| formula | symmetry | theory | result |
|---|---|---|---|
| Sr5V3O13 | No. 176 | r²SCAN shifted to the HSE06 gap | ordinary-ray index of refraction at a wavelength of 589 nm 1.88; real part of the refractive index for E ∥ c at 589 nm 1.86 |
| NaAlOSe | No. 26 | r²SCAN shifted to the HSE06 gap | refractive index n along [100] at λ = 589 nm 2.04; index of refraction for b-polarized light (589 nm) 1.90; real part of the refractive index for E ∥ c at 589 nm 1.83 |
| Ba2MnS3 | No. 62 | r²SCAN+rVV10 shifted to the HSE06 gap | refractive index n along [100] at λ = 589 nm 2.32; index of refraction for b-polarized light (589 nm) 2.38; real part of the refractive index for E ∥ c at 589 nm 2.33 |
| NaLuP2S6 | No. 2 | r²SCAN shifted to the HSE06 gap | refractive index at 589 nm in a direction 47° from the a axis 2.29; refractive index at 589 nm in a direction 43° from the a axis 2.38; n at 589 nm along the indicatrix axis 37° from the crystallographic c axis 2.52 |
| LiSrInO3 | No. 11 | r²SCAN shifted to the HSE06 gap | refractive index at 589 nm in a direction 24° from the a axis 1.88; n at 589 nm along the indicatrix axis 39° from the crystallographic c axis 1.90; index of refraction for b-polarized light (589 nm) 1.91 |
| Rb2KCdH5 | No. 140 | r²SCAN shifted to the HSE06 gap | ordinary-ray index of refraction at a wavelength of 589 nm 1.74; real part of the refractive index for E ∥ c at 589 nm 1.76 |